First-principles data

r2SCAN run on Sn3PbO8 (Pm), +1% equibiaxial strain in (001) finished: median energy of optical excitations = 7.597 eV, strain energy per atom = 1.403 meV/atom, average in-plane stress (tensile positive) = 2.024 GPa
TASK run on SO3 (P21/c), +3% equibiaxial strain in (001) finished: median energy of optical excitations = 12.65 eV